DFT results

When AgBiO₂ in P2₁/m, no. 11 is calculated with r2SCAN and r2SCAN+rVV10, the static k value is 22.
We ran DFT (r2SCAN) on Sr2SnGe in Amm2 and found that its L* is 72, its redness (a*) is -1, its CIELAB b* is 1 and its C*ab is 1.